{"formula": "KCa₇Si₃O₁₂F₃", "sg": "P31c", "xc": "r2SCAN", "energy above the convex hull [meV/atom]": 0.0, "cohesive energy per atom [eV per atom]": 5.95, "ρ [g/cm3]": 3.25}
{"formula": "CaPb2Br6", "sg": "R-3m", "xc": "r2SCAN+rVV10", "energy above the convex hull [meV/atom]": 31, "cohesive energy per atom [eV per atom]": 3.36, "ρ [g/cm3]": 5.05, "energy of formation including the spin-orbit interaction [eV per atom]": -1.375}
{"formula": "Na₃CuSe₂", "sg": "R-3c", "xc": "r2SCAN+rVV10", "energy above the convex hull [meV/atom]": 42, "cohesive energy per atom [eV per atom]": 3.11, "ρ [g/cm3]": 3.29}
{"formula": "PaBr₂Cl₂", "sg": "Cmmm", "xc": "r2SCAN+rVV10", "energy above the convex hull [meV/atom]": 99, "cohesive energy per atom [eV per atom]": 4.38, "ρ [g/cm3]": 4.70, "energy of formation including the spin-orbit interaction [eV per atom]": -1.905}
{"formula": "TaTl₃Po₄", "sg": "I-43m", "xc": "r2SCAN+rVV10", "remark": "One compound that might be among its lowest competing phases, Ta21Po13 (structure by analogy, space group P6mm, with 136 atoms in its primitive cell), went uncalculated, so the energy above the hull may be too low", "energy above the convex hull [meV/atom]": 41}
{"formula": "Rb2TlUCl8", "sg": "P2/m", "xc": "r2SCAN+U", "energy above the convex hull [meV/atom]": 102, "ρ [g/cm3]": 3.24}
{"formula": "AgMoF₆", "sg": "P-1", "xc": "r2SCAN+U", "energy above the convex hull [meV/atom]": 0.0, "ρ [g/cm3]": 4.26}
{"formula": "Tl₃GeF₇", "sg": "Cm", "xc": "r2SCAN+rVV10", "energy above the convex hull [meV/atom]": 36, "cohesive energy per atom [eV per atom]": 3.92, "ρ [g/cm3]": 6.90, "energy of formation including the spin-orbit interaction [eV per atom]": -2.293}
{"formula": "CaLa2FeO6", "sg": "C2/m", "xc": "r2SCAN+U", "energy above the convex hull [meV/atom]": 71, "ρ [g/cm3]": 5.83}
{"formula": "C₁₆H₁₂F₂N₂O", "sg": "P-1", "xc": "r2SCAN+rVV10", "energy above the convex hull [meV/atom]": 294, "cohesive energy per atom [eV per atom]": 5.19, "ρ [g/cm3]": 1.53}
{"formula": "InRhCl₆", "sg": "C2", "xc": "r2SCAN+rVV10", "energy above the convex hull [meV/atom]": 0.0, "cohesive energy per atom [eV per atom]": 3.25, "ρ [g/cm3]": 3.71}
{"formula": "KAgSeO₄", "sg": "P31c", "xc": "r2SCAN", "energy above the convex hull [meV/atom]": 32, "cohesive energy per atom [eV per atom]": 3.53, "ρ [g/cm3]": 3.87}